Calculated properties

compound & space group & case & theory & remark & result \\
\hline
MgSi$_2$B$_{12}$ & Pnma & Sb$_{\mathrm{Si}}$, site 4c at 0.42 0.25 0.1, in the growth that favours it most & r²SCAN with HSE06 band edges & further charges may be stable & formation energy with Fermi level in mid gap 0.93 eV \\
Ag$_2$ZnSiO$_4$ & Pc & - & r2SCAN meta-GGA & - & energy above hull 15 meV/atom; cohesive energy 4.51 eV/atom; density 5.97 g/cm³ \\
Hf$_2$NiRuSb$_2$ & I-42d & - & r2SCAN meta-GGA & - & density 10.70 g/cm³; energy above competing phases -86 meV/atom; cohesive energy 5.56 eV/atom \\
Mg2PtPd3 & Cmmm & (100) surface, 4.0 Å film & r2SCAN meta-GGA & - & mean distance to the nearest neighbour 2.690 Å; distance between the film's outermost nuclei 2.470 Å; shortest distance between two atoms 2.678 Å \\
MgCdTe2 & P-4m2 & interstitial Te & r²SCAN+rVV10 with HSE06 band edges & - & zero phonon line (electron capture at charge +1) 2.01 eV; relaxation energy (electron capture at charge +1) 0.26 eV; mean phonon energy (electron capture at charge +1) 21 meV; lower bound on the Huang Rhys factor (electron capture at charge +1) 12.5; classical barrier to nonradiative capture (electron capture at charge +1) 2.99 eV; emission peak if radiative (electron capture at charge +1) 1.75 eV \\
BaMg$_4$Pb$_2$Si & P4/mmm & - & GGA-PBEsol & - & lowest optical phonon at the zone centre (negative if imaginary) 35.48 cm⁻¹ \\
Sr$_3$BiN & Pm-3m & (210) facet, outermost layer a half layer of SrBi, subsurface Sr$_2$N, from the bulk band edges & HSE06 hybrid DFT & - & surface electron affinity 2.0 eV \\
GeAs$_2$ & Pbam & - & r²SCAN+rVV10 & - & formation energy -0.1 eV/atom \\